DFT results

Formula, Symmetry, Functional, Computed band gap [eV]
Ca2Mg, I4/mmm, r2SCAN, 0.00
Au4InGaAl2S8, Amm2, PBEsol, 0.00